First-principles data

r2SCAN gives URh2Ge2 (I4/mmm, #139) an electric field gradient Vzz at Rh of -2.95 ×10²¹ V/m², a quadrupole asymmetry parameter for rhodium of 0.01, an electric field gradient Vzz at Ge of 5.06 ×10²¹ V/m², a quadrupole asymmetry parameter for germanium of 0.04, a magnitude of e²qQ/h at the Ge site of 24.0 MHz and a max. NQR freq. (Ge) of 3.99 MHz. r2SCAN+U gives TlCoTc2O8 (C2/m) an electric field gradient Vzz at Tc of 6.48 ×10²¹ V/m², a quadrupole asymmetry parameter for technetium of 0.53, a magnitude of e²qQ/h at the Tc site of 20.2 MHz and a max. NQR freq. (Tc) of 3.29 MHz. r2SCAN gives Y4CuSe3 (Cmmm, #65) an electric field gradient Vzz at Cu of 4.15 ×10²¹ V/m², a quadrupole asymmetry parameter for copper of 0.68, a magnitude of e²qQ/h at the Cu site of 22.1 MHz and a max. NQR freq. (Cu) of 11.9 MHz. r2SCAN gives CaTiPt2Zn (I-4m2) an electric field gradient Vzz at Ca of 2.85 ×10²¹ V/m², a quadrupole asymmetry parameter for calcium of 0.00, a magnitude of e²qQ/h at the Ca site of 2.81 MHz, a max. NQR freq. (Ca) of 0.602 MHz, an electric field gradient Vzz at Ti of 0.67 ×10²¹ V/m² and a quadrupole asymmetry parameter for titanium of 0.00. r2SCAN predicts that Ba2Pd3Cu (R-3m, #166) has an electric field gradient Vzz at Ba of 0.45 ×10²¹ V/m², a quadrupole asymmetry parameter for barium of 0.00, a magnitude of e²qQ/h at the Ba site of 2.60 MHz, a max. NQR freq. (Ba) of 1.30 MHz, an electric field gradient Vzz at Pd of -13.1 ×10²¹ V/m² and a quadrupole asymmetry parameter for palladium of 0.58. r2SCAN+rVV10 gives C5H6ClN3 (P21/c, #14) an electric field gradient Vzz at Cl of 34.4 ×10²¹ V/m², a quadrupole asymmetry parameter for chlorine of 0.09, a magnitude of e²qQ/h at the Cl site of 67.9 MHz and a max. NQR freq. (Cl) of 34.0 MHz. r2SCAN+U gives Li4GeV2SiO10 (P-4m2) an electric field gradient Vzz at Li of 0.29 ×10²¹ V/m², a quadrupole asymmetry parameter for lithium of 0.03, a magnitude of e²qQ/h at the Li site of 0.280 MHz, a max. NQR freq. (Li) of 0.140 MHz, an electric field gradient Vzz at Ge of -0.42 ×10²¹ V/m² and a quadrupole asymmetry parameter for germanium of 0.01. r2SCAN predicts that Ba8RhPt2Au (P2/m, #10) has an electric field gradient Vzz at Rh of 0.47 ×10²¹ V/m² and a quadrupole asymmetry parameter for rhodium of 0.80. r2SCAN gives CoNiPd2 (P4/mmm, #123) an electric field gradient Vzz at Co of 2.27 ×10²¹ V/m², a quadrupole asymmetry parameter for cobalt of 0.00, a magnitude of e²qQ/h at the Co site of 23.1 MHz, a max. NQR freq. (Co) of 4.94 MHz, an electric field gradient Vzz at Ni of 2.92 ×10²¹ V/m² and a quadrupole asymmetry parameter for nickel of 0.00. r2SCAN predicts that AgAlSnS4 (Imma) has an electric field gradient Vzz at Ag of -3.47 ×10²¹ V/m², a quadrupole asymmetry parameter for silver of 0.80, an electric field gradient Vzz at Al of -0.44 ×10²¹ V/m², a quadrupole asymmetry parameter for aluminum of 0.82, a magnitude of e²qQ/h at the Al site of 1.56 MHz and a max. NQR freq. (Al) of 0.424 MHz. r2SCAN predicts that Sc4RhPd2Au (R-3m, #166) has an electric field gradient Vzz at Rh of 1.30 ×10²¹ V/m², a quadrupole asymmetry parameter for rhodium of 0.00, an electric field gradient Vzz at Pd of -0.45 ×10²¹ V/m², a quadrupole asymmetry parameter for palladium of 0.00, a magnitude of e²qQ/h at the Pd site of 7.15 MHz and a max. NQR freq. (Pd) of 2.14 MHz. r2SCAN gives Zr6RuIn (R-3, #148) an electric field gradient Vzz at Zr of 7.20 ×10²¹ V/m², a quadrupole asymmetry parameter for zirconium of 0.85, a magnitude of e²qQ/h at the Zr site of 30.7 MHz, a max. NQR freq. (Zr) of 8.31 MHz, an electric field gradient Vzz at Ru of -0.72 ×10²¹ V/m² and a quadrupole asymmetry parameter for ruthenium of 0.00. r2SCAN+rVV10 gives RbPbInTe3 (Cmcm, #63) an electric field gradient Vzz at In of -9.53 ×10²¹ V/m², a quadrupole asymmetry parameter for indium of 0.53, a magnitude of e²qQ/h at the In site of 178 MHz and a max. NQR freq. (In) of 29.0 MHz. r2SCAN predicts that YAg2Ga2 (I4/mmm, #139) has an electric field gradient Vzz at Y of 3.31 ×10²¹ V/m², a quadrupole asymmetry parameter for yttrium of 0.00, an electric field gradient Vzz at Ga of 1.43 ×10²¹ V/m², a quadrupole asymmetry parameter for gallium of 0.00, a magnitude of e²qQ/h at the Ga site of 5.92 MHz and a max. NQR freq. (Ga) of 2.96 MHz. r2SCAN+rVV10 predicts that Na2TlBiI6 (R3, #146) has an electric field gradient Vzz at Tl of 2.04 ×10²¹ V/m², a quadrupole asymmetry parameter for thallium of 0.00, an electric field gradient Vzz at Bi of -0.028 ×10²¹ V/m², a quadrupole asymmetry parameter for bismuth of 0.00, a magnitude of e²qQ/h at the Bi site of 0.285 MHz and a max. NQR freq. (Bi) of 0.047 MHz. r2SCAN+rVV10 predicts that AgCdInS3 (Cm, #8) has an electric field gradient Vzz at Ag of 2.56 ×10²¹ V/m², a quadrupole asymmetry parameter for silver of 0.24, an electric field gradient Vzz at Cd of -3.81 ×10²¹ V/m², a quadrupole asymmetry parameter for cadmium of 0.95, an electric field gradient Vzz at In of -6.75 ×10²¹ V/m² and a quadrupole asymmetry parameter for indium of 0.26. r2SCAN gives PtAsS (Pca21, #29) an electric field gradient Vzz at As of 16.9 ×10²¹ V/m², a quadrupole asymmetry parameter for arsenic of 0.19, a magnitude of e²qQ/h at the As site of 127 MHz, a max. NQR freq. (As) of 64.0 MHz, an electric field gradient Vzz at S of 6.13 ×10²¹ V/m² and a quadrupole asymmetry parameter for sulfur of 0.83. r2SCAN gives Ca3Au2In3 (P-62m) an electric field gradient Vzz at Ca of 1.34 ×10²¹ V/m², a quadrupole asymmetry parameter for calcium of 0.21, a magnitude of e²qQ/h at the Ca site of 1.32 MHz, a max. NQR freq. (Ca) of 0.282 MHz, an electric field gradient Vzz at In of -9.49 ×10²¹ V/m² and a quadrupole asymmetry parameter for indium of 0.91. r2SCAN+rVV10 predicts that CsRb2AsCl6 (P21/c, #14) has an electric field gradient Vzz at Cs of 5.63 ×10²¹ V/m², a quadrupole asymmetry parameter for cesium of 0.90, a magnitude of e²qQ/h at the Cs site of 0.467 MHz, a max. NQR freq. (Cs) of 0.091 MHz, an electric field gradient Vzz at Rb of 3.19 ×10²¹ V/m² and a quadrupole asymmetry parameter for rubidium of 0.49. r2SCAN predicts that EuIr4In2Ge4 (I-42m, #121) has an electric field gradient Vzz at Eu of 4.92 ×10²¹ V/m², a quadrupole asymmetry parameter for europium of 0.00, a magnitude of e²qQ/h at the Eu site of 107 MHz, a max. NQR freq. (Eu) of 32.2 MHz, an electric field gradient Vzz at In of -22.6 ×10²¹ V/m² and a quadrupole asymmetry parameter for indium of 0.64. r2SCAN predicts that La5ZnGa4 (P4/mmm, #123) has an electric field gradient Vzz at Zn of 1.31 ×10²¹ V/m², a quadrupole asymmetry parameter for zinc of 0.00, a magnitude of e²qQ/h at the Zn site of 3.86 MHz and a max. NQR freq. (Zn) of 1.16 MHz. r2SCAN predicts that CaLa3Rh8 (R3m, #160) has an electric field gradient Vzz at Ca of -0.12 ×10²¹ V/m², a quadrupole asymmetry parameter for calcium of 0.00, a magnitude of e²qQ/h at the Ca site of 0.122 MHz and a max. NQR freq. (Ca) of 0.026 MHz. r2SCAN+rVV10 predicts that BaSnP2Se8 (P-3, #147) has an electric field gradient Vzz at P of -2.09 ×10²¹ V/m² and a quadrupole asymmetry parameter for phosphorus of 0.00. r2SCAN predicts that Sr2Ag3ZnSn4 (P-4m2) has an electric field gradient Vzz at Sr of 2.53 ×10²¹ V/m², a quadrupole asymmetry parameter for strontium of 0.29, a magnitude of e²qQ/h at the Sr site of 18.7 MHz, a max. NQR freq. (Sr) of 3.09 MHz, an electric field gradient Vzz at Zn of -1.75 ×10²¹ V/m² and a quadrupole asymmetry parameter for zinc of 0.00. r2SCAN+U predicts that CoFeAm2O6 (P21/c, #14) has an electric field gradient Vzz at Co of -1.55 ×10²¹ V/m², a quadrupole asymmetry parameter for cobalt of 0.51, a magnitude of e²qQ/h at the Co site of 15.8 MHz, a max. NQR freq. (Co) of 3.29 MHz, an electric field gradient Vzz at Fe of 0.87 ×10²¹ V/m² and a quadrupole asymmetry parameter for iron of 0.83. r2SCAN gives apatite-type Ca5(PO4)3Br an electric field gradient Vzz at P of 0.99 ×10²¹ V/m², a quadrupole asymmetry parameter for phosphorus of 0.76, an electric field gradient Vzz at Br of -0.46 ×10²¹ V/m², a quadrupole asymmetry parameter for bromine of 0.00, a magnitude of e²qQ/h at the Br site of 3.45 MHz and a max. NQR freq. (Br) of 1.73 MHz. r2SCAN+rVV10 predicts that TlCrTe2 (P-3m1, #164) has an electric field gradient Vzz at Te of 5.61 ×10²¹ V/m² and a quadrupole asymmetry parameter for tellurium of 0.00. r2SCAN predicts that barium cerium(IV) phosphate (BaCe(PO4)2) (C2, #5) has an electric field gradient Vzz at P of -2.40 ×10²¹ V/m² and a quadrupole asymmetry parameter for phosphorus of 0.44. r2SCAN gives PaOsSn (P-62m, #189) an electric field gradient Vzz at Sn of -7.66 ×10²¹ V/m² and a quadrupole asymmetry parameter for tin of 0.26. r2SCAN predicts that Sr2EuAmO6 (P21/c, #14) has an electric field gradient Vzz at Sr of -5.49 ×10²¹ V/m², a quadrupole asymmetry parameter for strontium of 0.43, a magnitude of e²qQ/h at the Sr site of 40.5 MHz and a max. NQR freq. (Sr) of 6.65 MHz. r2SCAN+rVV10 predicts that RhSF (P3m1, #156) has an electric field gradient Vzz at F of -1.65 ×10²¹ V/m² and a quadrupole asymmetry parameter for fluorine of 0.00. r2SCAN+rVV10 predicts that C8H20N2O10 (P21/c, #14) has an electric field gradient Vzz at N of 3.00 ×10²¹ V/m², a quadrupole asymmetry parameter for nitrogen of 0.09, a magnitude of e²qQ/h at the N site of 1.48 MHz and a max. NQR freq. (N) of 1.14 MHz.